Compound  Symmetry  Theory  Conventional cell volume (hexagonal axes, Z = 3) [Å³]
PdZn  #166  SevenNet-l3i5 (machine-learned potential)  90.17